According to r²SCAN+D3(BJ), a neutral Sn monovacancy in MgSc2Sn (space group P4/mmm) (vs. pure elements, 32 atoms/cell) has a defect formation enthalpy ΔH_f of 4.0 eV.
At the r²SCAN level, PdCuAl2 (space group P4/mmm) shows a ρλ along the worst axis of 14.0 ×10⁻¹⁶ Ω m².